CsEuBr2Cl in Pnma by r2SCAN+rVV10 -> magnetic moment 7.0 μB per formula unit